Task: estimate the r²SCAN with HSE06 band edges result for the V<sub>B</sub> defect in B10 O21 Pb6 in P-1, triclinic (Wyckoff position 2i (0.28, 0.83, 0.24)) (remark: further charges may be stable).
Answer: ZPL energy for electron capture by the -2 charge state 2.45 eV, structural relaxation energy after a defect of charge -2 captures an electron 1.22 eV, mean phonon energy of the q → q − 1 electron-capture transition with q = -2 72 meV, configuration-coordinate crossing-point barrier for electron capture by the -2 charge state 0.31 eV, free-to-bound emission peak (radiative electron capture, initial q = -2) 1.23 eV and full width at half maximum of the emission band at 300 K for electron capture at charge -2 0.74 eV

Q: What does r²SCAN+rVV10 with HSE06 band edges give for the Te<sub>Sb</sub> defect in stibnite (antimony trisulfide) (4c site (0.03, 0.25, 0.17))?
A: The ZPL energy for electron capture by the 0 charge state is 0.93 eV, the structural relaxation energy after a defect of charge 0 captures an electron is 0.51 eV, the mean phonon energy of the q → q − 1 electron-capture transition with q = 0 is 21 meV, the lower bound on the electron–phonon coupling strength (Huang–Rhys S) for electron capture at defect charge 0 is 24.8, the configuration-coordinate crossing-point barrier for electron capture by the 0 charge state is 0.09 eV and the free-to-bound emission peak (radiative electron capture, initial q = 0) is 0.42 eV.

Q: What does r²SCAN with HSE06 band edges give for interstitial Lu in Lu3B5O12 in Pmna?
A: The ZPL energy for hole capture by the +2 charge state is 4.69 eV, the relaxation energy for hole capture in charge state +2 is 1.03 eV, the avg. phonon energy (h⁺ capture at q = +2) is 76 meV, the HR factor S, lower limit (h⁺ capture, charge state +2) is 13.5, the classical barrier for nonradiative hole capture in charge state +2 is 3.27 eV and the E<sub>em</sub> (radiative h⁺ capture, initial charge +2) is 3.66 eV.

Q: What does r²SCAN with HSE06 band edges give for the V<sub>Zn</sub> defect in B3 O9 Rb1 Zn4 in P2/c, monoclinic (on the 4g position, fractional coordinates 0.49, 0.15, 0.12) (remark: further charges may be stable)?
A: The ZPL energy for electron capture by the -1 charge state is 2.29 eV, the structural relaxation energy after a defect of charge -1 captures an electron is 1.24 eV, the mean phonon energy of the q → q − 1 electron-capture transition with q = -1 is 84 meV, the lower bound on the electron–phonon coupling strength (Huang–Rhys S) for electron capture at defect charge -1 is 14.8, the configuration-coordinate crossing-point barrier for electron capture by the -1 charge state is 0.22 eV and the free-to-bound emission peak (radiative electron capture, initial q = -1) is 1.05 eV.

Task: estimate the r²SCAN+rVV10 with HSE06 band edges result for the S<sub>Sn</sub> defect in α-tin monosulfide (remark: further charges may be stable).
Answer: ZPL energy for electron capture by the 0 charge state 0.63 eV and structural relaxation energy after a defect of charge 0 captures an electron 1.00 eV

Q: What does r²SCAN with HSE06 band edges give for the Ta<sub>Na</sub> defect in Ba3 Na1 O6 Ta1 in R-3c, rhombohedral (remark: further charges may be stable)?
A: The ZPL energy for hole capture by the +3 charge state is 3.21 eV, the relaxation energy for hole capture in charge state +3 is 0.94 eV, the avg. phonon energy (h⁺ capture at q = +3) is 64 meV, the HR factor S, lower limit (h⁺ capture, charge state +3) is 14.7 and the E<sub>em</sub> (radiative h⁺ capture, initial charge +3) is 2.27 eV.

Task: estimate the r²SCAN with HSE06 band edges result for the V<sub>Sr</sub> defect in O8 Sr6 Zr1 in Fm-3m, cubic.
Answer: ZPL energy for electron capture by the -1 charge state 3.74 eV, structural relaxation energy after a defect of charge -1 captures an electron 1.17 eV, mean phonon energy of the q → q − 1 electron-capture transition with q = -1 43 meV, lower bound on the electron–phonon coupling strength (Huang–Rhys S) for electron capture at defect charge -1 27.0, configuration-coordinate crossing-point barrier for electron capture by the -1 charge state 1.41 eV and free-to-bound emission peak (radiative electron capture, initial q = -1) 2.57 eV

Task: estimate the r²SCAN with HSE06 band edges result for the Ga<sub>Cu</sub> defect in Ag1 Cu1 Ga2 Se4 in I-4, tetragonal (remark: further charges may be stable).
Answer: ZPL energy for hole capture by the 0 charge state 1.05 eV, relaxation energy for hole capture in charge state 0 0.56 eV, E<sub>em</sub> (radiative h⁺ capture, initial charge 0) 0.49 eV and spectral width of the emission at T = 300 K (h⁺ capture, initial q = 0) 0.40 eV